Computed values

Q: What does PET-OMat-S (machine-learned potential) give for Ca4TeSe3 (Pm-3m, No. 221)?
A: The unit-cell volume is 225.5 Å³, the number of atoms in the cell is 8 and the volume per atom is 28.19 Å³.

Task: estimate the r2SCAN+rVV10 result for La8P3OS4 (R-3m, No. 166).
Answer: unit-cell volume (hexagonal axes) 1206 Å³ and number of atoms in the cell 48

Q: What does GGA-PBEsol give for AlB2-type yttrium diboride?
A: The unit-cell volume is 35.48 Å³, the number of atoms in the cell is 3 and the volume per atom is 11.83 Å³.

Task: estimate the r²SCAN result for PbCdSe2 (I4/mcm).
Answer: unit-cell volume (16 atoms) 406.8 Å³ and volume per atom 25.42 Å³

Q: What does r²SCAN give for Li6Mn4Sb5 (I-4)?
A: The unit-cell volume (Z = 2) is 682.2 Å³ and the volume per atom is 22.74 Å³.

Q: What does r²SCAN give for BeZn2CdSe4 (P-42m)?
A: The unit-cell volume is 181.0 Å³ and the number of formula units Z is 1.

Task: estimate the r²SCAN result for Mg2Ga (P-62m).
Answer: unit-cell volume 177.5 Å³ and number of formula units Z 3

Task: estimate the r²SCAN result for Ga3PdCa2 (Cm, No. 8).
Answer: unit-cell volume 248.0 Å³ and number of formula units Z 2

Task: estimate the rSCAN result for BaCuGa (P-6m2).
Answer: unit-cell volume 81.02 Å³ and number of atoms in the cell 3

Q: What does MACE-MPA-0 (machine-learned potential) give for InAl3N4 (P-43m, No. 215)?
A: The unit-cell volume is 94.46 Å³ and the number of formula units Z is 1.

Q: What does r²SCAN give for zeta′-SnAu5?
A: The unit-cell volume (hexagonal axes) is 331.6 Å³ and the number of formula units Z is 3.

Q: What does GGA-PBEsol give for Ge5Si7 (P3m1, No. 156)?
A: The unit-cell volume is 254.4 Å³, the number of atoms in the cell is 12 and the volume per atom is 21.20 Å³.

Task: estimate the PET-MAD-S 1.6 (machine-learned potential) result for ZrNbRu2Si2 (Pm).
Answer: unit-cell volume 273.8 Å³ and number of atoms in the cell 18

Task: estimate the PET-OMat-S (machine-learned potential) result for Zr2Cu (I4/mmm, No. 139).
Answer: unit-cell volume 116.5 Å³ and number of formula units Z 2

Task: estimate the r2SCAN+rVV10 result for MgAu2O4 (I41/a).
Answer: unit-cell volume 422.8 Å³ and number of formula units Z 4

Q: What does PBE+U give for Cr2Ni2SrO8 (P1, No. 1)?
A: The unit-cell volume is 159.2 Å³ and the number of atoms in the cell is 13.

Q: What does r²SCAN give for CdSbO2Cl (P2_1/m, No. 11)?
A: The unit-cell volume (10 atoms) is 181.5 Å³.

Task: estimate the GFN1-xTB (tight binding) result for Ti7HfO16 (P1, No. 1).
Answer: unit-cell volume 236.4 Å³, number of atoms in the cell 24 and volume per atom 9.850 Å³

Q: What does r2SCANh give for BaGe2O5 (barium digermanate) (C2/c, No. 15)?
A: The unit-cell volume is 410.6 Å³, the number of atoms in the cell is 32 and the volume per atom is 12.83 Å³.

Task: estimate the PET-MAD-S 1.6 (machine-learned potential) result for Hg2CdTeSSe (P2_1, No. 4).
Answer: unit-cell volume (12 atoms) 359.9 Å³ and volume per atom 29.99 Å³

Q: What does r²SCAN give for CoMnTi4 (P2/m, No. 10)?
A: The unit-cell volume is 85.13 Å³ and the number of atoms in the cell is 6.

Q: What does HSE06 give for KInH2F4 (I422)?
A: The unit-cell volume (16 atoms) is 240.4 Å³.

Q: What does GGA-PBEsol give for IrSbP (P2_1/c, No. 14)?
A: The unit-cell volume is 220.5 Å³ and the number of formula units Z is 4.

Task: estimate the GGA-PBEsol result for Ga2WTi5 (I4/mmm, No. 139).
Answer: unit-cell volume (Z = 2) 250.1 Å³ and volume per atom 15.63 Å³